DFT results

| Compound | Symmetry | Case | Theory | Remark | Metastable triple acceptor level (2−/3−) above E_v [eV] | Metastable triple acceptor level (2−/3−) below E_c [eV] |
|---|---|---|---|---|---|---|
| monoclinic HfO2 | P21/c | N on O's site next to Sn on Hf's site | hybrid DFT (HSE06) | some electrons of N_O–Sn_Hf(-3) may be the host's own | 4.83 | 0.86 |